First-principles data

1. antiperovskite Ca3BiN (space group Pm-3m): AMSET without the carriers' screening of phonons (r2SCAN's bands fitted to HSE06's, with spin-orbit coupling) relative contribution of polar optical phonons to hole scattering in the pure crystal at 600 K 99 %, best-to-worst-axis S²σ ratio at 600 K from AMSET, at the hole concentration that maximises the best-axis S²σ 1.0, peak thermoelectric power factor (PF) for holes along the most favorable axis calculated with AMSET at 600 K 6.7 μW/(cm K²), σ (p = 10¹⁹ cm⁻³, 600 K, AMSET) 138 S/cm, hole mobility at p = 10¹⁹ cm⁻³ and 600 K (AMSET) 86 cm2/V·s